CsK2CdCl5 [#71]
functional: DFT-r2SCAN
r2SCAN gap without the coupling: 4.36 eV

Cs4CaCl6 [#167]
functional: DFT-r2SCAN
r2SCAN gap without the coupling: 5.70 eV

CsLi2BaCl5 [#123]
functional: DFT-r2SCAN
r2SCAN gap without the coupling: 5.52 eV

Ca3Y2UAs6 [C2/m]
functional: DFT-r2SCAN
r2SCAN gap without the coupling: 0.73 eV

Cs3SrPb2F9 [P-3m1]
functional: DFT-r2SCAN
r2SCAN gap without the coupling: 4.53 eV

NaLaMgH6 [#143]
functional: DFT-r2SCAN
r2SCAN gap without the coupling: 3.42 eV

Ca(HF2)2 [#70]
functional: DFT-r2SCAN
r2SCAN gap without the coupling: 8.67 eV

Sr2CaMoN4 [#31]
functional: DFT-r2SCAN
r2SCAN gap without the coupling: 2.44 eV

YCuSe2 [#113]
functional: DFT-r2SCAN
r2SCAN gap without the coupling: 1.28 eV

GeSeBr [#12]
functional: DFT-r2SCAN
r2SCAN gap without the coupling: 1.66 eV

Ba2Pa2O7 [#74]
functional: DFT-r2SCAN
r2SCAN gap without the coupling: 3.31 eV

C10H20O4 [#2]
functional: DFT-r2SCAN
r2SCAN gap without the coupling: 5.84 eV